First-principles data

crystal; symmetry; system; functional; result
Na2NiZnO4; P2/m; -2.4% [100] uniaxial strain; PBEsol+DMFT; "largest lasting moment of a d shell in the paramagnet 0.363 μB; largest instantaneous moment of a d shell 1.228 μB; mass enhancement of the quasiparticles 1.363"
(100) YNbSi surface; I4/mmm; 7.9 Å thick film; PBEsol+DMFT; "largest lasting moment of a d shell in the paramagnet 0.275 μB; largest instantaneous moment of a d shell 1.806 μB; mass enhancement of the quasiparticles 1.062"
Mn3Co4; I4/mmm; -; PBEsol+DMFT; "largest lasting moment of a d shell in the paramagnet 3.350 μB; largest instantaneous moment of a d shell 3.556 μB"
BaNi2Si; R-3m; -; PBEsol+DMFT; "largest lasting moment of a d shell in the paramagnet 0.068 μB; largest instantaneous moment of a d shell 0.948 μB; mass enhancement of the quasiparticles 1.220"
CrWB4; P6/mmm; -; PBEsol+DMFT; "largest lasting moment of a d shell in the paramagnet 1.156 μB; largest instantaneous moment of a d shell 2.167 μB; mass enhancement of the quasiparticles 2.331"
IrNiAg3Pt2; Cm; -; PBEsol+DMFT; "largest lasting moment of a d shell in the paramagnet 0.707 μB; largest instantaneous moment of a d shell 1.043 μB"
CuAl2-type Cr2B; -; O_B defect, x_O = 12.5%; PBEsol+DMFT; "largest lasting moment of a d shell in the paramagnet 0.286 μB; largest instantaneous moment of a d shell 1.970 μB"
PrNi5; P6/mmm; -; PBEsol+DMFT; "largest lasting moment of a d shell in the paramagnet 0.179 μB; largest instantaneous moment of a d shell 1.031 μB; mass enhancement of the quasiparticles 1.766"